Crystal, Space group, Theory, Result
violarite (FeNi2S4), "Fd-3m, #227", PET-MAD-S 1.6 (machine-learned potential), cell volume (Z = 8) 810.5 Å³
Ag2IrCl2F4, "P-1, #2", r2SCAN, volume of the conventional unit cell (9 atoms) 158.8 Å³
TlPt2Se3, "P-3m1, #164", r2SCAN, unit cell volume 290.5 Å³; number of atoms in the cell 12
C9H18N4O5, "P2_1, #4", r2SCAN+rVV10, volume of the unit cell 592.6 Å³; number of formula units Z 2
Mg14ZnBi, "Amm2, #38", r2SCAN, unit cell volume (32 atoms) 718.7 Å³
Mg7Zn3Ni5O15, Imm2, HSE06, unit-cell volume 556.8 Å³; number of atoms in the cell 60
Li2Ga2SeS3, "C2, #5", WC, unit-cell volume 333.5 Å³; number of formula units Z 2
Co6ZrPtGe5, "P-6m2, #187", PBE, unit cell volume 176.2 Å³; number of atoms in the cell 13